First-principles data

formula  symmetry  theory  formation energy [eV per atom]
BeHg3Te4  I-42m  PBEsol  -0.2